Formula  Space group  System  Theory  Remark  Result
SrZn$_{2}$O$_{3}$  Pmn2$_{1}$, #31  temperature: 300  Boltzmann equation in r2SCAN  -  mean lattice thermal conductivity at 300 K by the Boltzmann equation in r2SCAN 6.35 W/(m K); lattice thermal conductivity in r2SCAN at 300 K in the worst direction 5.49 W/(m K); ratio of the lattice thermal conductivity in r2SCAN at 300 K in the best direction to that in the worst 1.45; mean width of the phonons, as a share of their frequency, in r2SCAN at 300 K 2.8 %; share of the lattice thermal conductivity that is tunnelling between modes at 300 K by the Boltzmann equation in r2SCAN 4.27 %
orthorhombic chromium orthovanadate  Cmcm, #63  temperature: 300  Boltzmann equation in r2SCAN  without scattering by spins  mean lattice thermal conductivity at 300 K by the Boltzmann equation in r2SCAN 27.59 W/(m K); lattice thermal conductivity in r2SCAN at 300 K in the worst direction 26.1 W/(m K); ratio of the best direction's lattice thermal conductivity to the worst's at 300 K by the Boltzmann equation in r2SCAN 1.09
wurtzite-stannite copper cadmium germanium sulfide  -  temperature: 300  Boltzmann equation in r2SCAN+rVV10  -  mean lattice thermal conductivity at 300 K by the Boltzmann equation in r2SCAN 4.43 W/(m K); lattice thermal conductivity in r2SCAN with dispersion forces at 300 K in the worst direction 3.69 W/(m K); ratio of the lattice thermal conductivity in r2SCAN with dispersion forces at 300 K in the best direction to that in the worst 1.34; mean width of the phonons, as a share of their frequency, in r2SCAN with dispersion forces at 300 K 2.3 %; share of the lattice thermal conductivity that is tunnelling between modes at 300 K by the Boltzmann equation in r2SCAN 2.83 %
MgNb$_{4}$Se$_{8}$  F$\bar{4}$3m, #216  temperature: 300  Boltzmann equation in r2SCAN  -  mean lattice thermal conductivity at 300 K by the Boltzmann equation in r2SCAN 5.94 W/(m K); lattice thermal conductivity in its worst direction at 300 K by the Boltzmann equation in r2SCAN 5.94 W/(m K); ratio of the best direction's lattice thermal conductivity to the worst's at 300 K by the Boltzmann equation in r2SCAN 1.00; mean width of the phonons, as a share of their frequency, at 300 K by the Boltzmann equation in r2SCAN 0.83 %; share of the lattice thermal conductivity that is tunnelling between modes at 300 K by the Boltzmann equation in r2SCAN 1.88 %